Calculated properties

| Compound | Symmetry | Case | Method | Result |
|---|---|---|---|---|
| MoTe2 | - | sheet, -1% biaxial strain in its plane | DFT-PBEsol | lowest optical phonon at the zone centre (negative if imaginary) 118.3 cm⁻¹ |
| Al4P3As | P-4m2, #115 | - | PET-OMAD-S (machine-learned potential) | bulk modulus 79 GPa |
| ZrPdGe | Pnma, #62 | - | DFT (r2SCAN) | density 8.73 g/cm³; energy above competing phases -154 meV/atom; cohesive energy 5.51 eV/atom; states at Fermi level 0.06 per eV per atom |
| ScAlN2 | Pna21, #33 | - | DFT-PBE | calculated widest gap near the Fermi level 2.997 eV; calculated gap between filled and empty levels 2.997 eV |